Computed values

Formula, Symmetry, Method, Result
tetragonal AlAs2Ga2P, "I-4m2, tetragonal", r²SCAN0, unit cell volume (12 atoms) 258.9 Å³; volume per atom 21.58 Å³
CdI2-type platinum diselenide, -, LDA, unit cell volume (3 atoms) 58.00 Å³
orthorhombic intermetallic Ni5Ga, "Cmmm, orthorhombic", r²SCAN, unit cell volume 130.6 Å³; number of formula units Z 2
LaNi3ZnAl, P2/m, r²SCAN, unit cell volume (6 atoms) 93.16 Å³; volume per atom 15.53 Å³